CoInCl6 (space group C2) by r2SCAN+U+rVV10 → m_h* along [101] 1.7 m₀, hole effective mass along the b axis 6.0 m₀, m_h* along [10−1] 19 m₀